DFT results

Q: What does r2SCAN shifted to the HSE06 gap+SOC give for Cd₃BeTe₄ (P4̄3m)?
A: The direct optical absorption coefficient α at λ = 589 nm is 2.3 per μm and the theoretical maximum power conversion efficiency of a 0.5 μm thick solar cell from direct absorption is 23.6 %.

Q: What does r2SCAN shifted to the HSE06 gap give for Ra₂AmSbO₆ (R3̄m)?
A: The direct optical absorption coefficient α at λ = 589 nm is 0.00 per μm and the theoretical maximum power conversion efficiency of a 0.5 μm thick solar cell from direct absorption is 7.7 %.